LiTlPuCl₆ (space group P3̄1c, no. 163) by r²SCAN+rVV10 → magnetic moment 4.00 μB per formula unit
Ag₃Hg₂Ga₃Se₈ (space group P2, no. 3) by r²SCAN+rVV10 → magnetic moment 0.00 μB per formula unit
OsOCl4 (space group I4/m) by r²SCAN+rVV10 → magnetic moment 0.00 μB per formula unit
Sc₄V₃FeO₁₂ (space group P1̄, no. 2) by PBEsol (remark: another spin order may be lower) → magnetic moment 5.0 μB per formula unit
CoThCl₆ (space group C2/c, no. 15) by r²SCAN+U+rVV10 (remark: the magnetic order is undecided) → magnetic moment 3.00 μB per formula unit
KAlS₂ (space group I4̄m2, no. 119) by r²SCANh → magnetic moment 0.00 μB per formula unit
WReS2Se2 (space group P3m1) by LDA → magnetic moment 0.00 μB per formula unit
CdBe₂Te₃ (space group Cmc2₁, no. 36) by r²SCAN+rVV10 → magnetic moment 0.00 μB per formula unit
AgScSe₂ (space group Pnma, no. 62) by r²SCAN+rVV10 → magnetic moment 0.00 μB per formula unit
Nb2InC MAX phase (space group P63/mmc) by r2SCAN → magnetic moment 0.00 μB per formula unit
AgNiF₆ (space group P1̄, no. 2) by r²SCAN+U+rVV10 → magnetic moment 0.00 μB per formula unit
MnAu₁₄Sn (space group P4/mmm, no. 123) by HSE06 (remark: another spin order may be lower) → magnetic moment 4.72 μB per formula unit
PdSeS (space group Cc, no. 9) by r²SCAN+rVV10 → magnetic moment 0.00 μB per formula unit
Sr2NiRhO6 (space group Fm-3m) by r²SCAN+U → magnetic moment 0.00 μB per formula unit
NaNbN₂ (space group I4̄2d, no. 122) by r2SCAN → magnetic moment 0.00 μB per formula unit
NiTl2O4 (space group Pnma) by r2SCAN → magnetic moment 0.00 μB per formula unit